hybrid DFT (HSE06) predicts that Kurrol's salt (sodium metaphosphate) (P2$_{1}$/c) has a calculated E$_{gap}$ of 7.06 eV.

HSE06+D3 predicts that Ca2AlNbO6 (P21/c) has a calculated E$_{gap}$ of 5.26 eV.

hybrid DFT (HSE06) gives CH$_{3}$NH$_{3}$SnCl$_{3}$ (Pm) a calculated E$_{gap}$ of 2.78 eV.

HSE06+D3 predicts that CdSnI$_{4}$ (R$\bar{3}$m) has a calculated E$_{gap}$ of 2.13 eV.

hybrid DFT (HSE06) predicts that C20H26FNO2 (P1) has a calculated E$_{gap}$ of 5.26 eV.

DFT-LDA gives ordered Cd$_{0.75}$Zn$_{0.25}$S$_{0.5}$Te$_{0.5}$ (R3m) ((0001) biaxial strain, ε = -0.5%) a calculated E$_{gap}$ of 0.00 eV.

DFT-LDA gives Sc5CuSe6S2 (R3m) (-1% biaxial strain in the (0001) plane) a calculated E$_{gap}$ of 0.92 eV.

DFT (r2SCAN) gives Sc$_{4}$AgP (F$\bar{4}$3m) a calculated E$_{gap}$ of 0.00 eV.

hybrid DFT (HSE06) predicts that Dy2 Er1 O6 Rb3 (C2/m) (remark: 4f levels left out) has a calculated E$_{gap}$ of 5.09 eV.

SCAN+rVV10 predicts that In$_{3}$P$_{2}$As (I$\bar{4}$m2) has a calculated E$_{gap}$ of 0.54 eV.

hybrid DFT (HSE06) predicts that GeSi (C2/m) has a calculated E$_{gap}$ of 1.45 eV. Experiment gives Si0.5Ge0.5 (alloy, amorphous) an optical gap of 1.45 eV (film, hydrogenated a-Si,Ge:H, about 50 at.% Ge, glow discharge, Tauc plot).

LC-ωPBE gives Sn3GeSe4 (Cm) (at 1.5 GPa) a calculated E$_{gap}$ of 4.29 eV.

DD-r²SCANH predicts that YAlF6 (Fm-3m) (on the lattice of YGaF6) has a calculated E$_{gap}$ of 13.56 eV.

hybrid DFT (HSE06) predicts that BaSr$_{2}$S$_{3}$ (P$\bar{3}$m1) has a calculated E$_{gap}$ of 3.23 eV.

hybrid DFT (HSE06) predicts that Rb$_{2}$PdSnTe$_{4}$ (I4/mcm) has a calculated E$_{gap}$ of 1.71 eV.

hybrid DFT (HSE06) predicts that Y-114 (Cmc2$_{1}$) has a calculated E$_{gap}$ of 2.17 eV.

r²SCAN+rVV10 gives C$_{15}$H$_{11}$FO (Cc) a calculated E$_{gap}$ of 2.56 eV.

DFT (r2SCAN) gives HfGeO4 (I41/a) a calculated E$_{gap}$ of 5.00 eV.

hybrid DFT (HSE06) gives Ag$_{3}$ScCl$_{6}$ (R$\bar{3}$) a calculated E$_{gap}$ of 4.37 eV.

B3PW91 predicts that orthorhombic Sb2Se3 (Pnma) (+2% uniaxial strain along [001], other dimensions held) has a calculated E$_{gap}$ of 1.96 eV. Experiment gives unstrained Sb2Se3 (Pnma) a band gap of 1.16 eV (indirect, optical absorption threshold).

hybrid DFT (HSE06) predicts that Y$_{6}$TeSe$_{3}$S$_{2}$ (C2/m) has a calculated E$_{gap}$ of 0.00 eV.

DFT (r2SCAN) gives K2Co3S4 (Fddd) a calculated E$_{gap}$ of 1.38 eV.

CAM-B3LYP gives YScV$_{2}$O$_{8}$ (I$\bar{4}$m2) a calculated E$_{gap}$ of 7.36 eV.

DFT (r2SCAN) gives ordered Sc$_{0.5}$In$_{0.5}$N (P3m1) (under uniaxial strain of -4.5% in the [1$\bar{1}$00] direction, other dimensions fixed) a calculated E$_{gap}$ of 1.81 eV.